Within SevenNet-l3i5 (machine-learned potential), PtNiH6 (space group R-3) is found to have a unit cell volume (hexagonal axes, Z = 3) of 193.2 Å³.

PtRu5W2 (space group Amm2) was studied in r2SCAN, where its unit-cell volume (Z = 2) equals 226.9 Å³.

NbBiSr2O6 (space group C2/m) was studied in r2SCAN, where its unit cell volume (20 atoms) equals 295.5 Å³.

Within PBEsol, MnCoSi2 (space group P21) is found to have a unit cell volume of 86.80 Å³ and a number of formula units Z of 2.

Within r2SCAN, YHf2Re6 (space group Cmcm) is found to have a volume of the unit cell of 1266 Å³ and a number of formula units Z of 8.

FeV (space group R-3m) was studied in PBEsol, where its volume of the unit cell (hexagonal axes, Z = 3) equals 68.63 Å³.

Within HSE12s, cubic Al3Pu (remark: not the ground state) is found to have a unit cell volume of 77.01 Å³ and a number of formula units Z of 1.

Within PET-OMAD-S (machine-learned potential), GaInS2 (space group P2_1/m) is found to have a unit cell volume of 213.7 Å³ and a number of formula units Z of 2.

Within PET-OMAD-S (machine-learned potential), PdSe2 (palladium diselenide) (space group Pa-3) is found to have a unit cell volume of 232.7 Å³, a number of formula units Z of 4 and a volume per atom of 19.39 Å³.

GaAlP2 (space group P3m1) was studied in SCAN, where its unit-cell volume equals 81.38 Å³, its number of atoms in the cell equals 4 and its volume per atom equals 20.34 Å³.

CsCd4PAs2 (space group P4/mmm) was studied in r2SCAN, where its volume of the unit cell equals 219.3 Å³ and its number of formula units Z equals 1.

AuNi4 (space group C2/m) was studied in r2SCAN+rVV10, where its unit-cell volume (Z = 2) equals 121.2 Å³.

Ti2LaKO6 (space group I-42m) was studied in PBEsol, where its unit cell volume (Z = 2) equals 234.6 Å³ and its volume per atom equals 11.73 Å³.

Within r2SCAN+rVV10, AuNdSb2 (space group P4/nmm) is found to have a unit cell volume of 201.1 Å³ and a number of atoms in the cell of 8.

Within PBEsol, Sn5C3Ge2 (space group P3m1) is found to have a conventional cell volume of 201.2 Å³ and a number of formula units Z of 1.

ordered Zr0.5Ti0.5Fe2Zn20 (space group F-43m) was studied in WC, where its cell volume (184 atoms) equals 2525 Å³.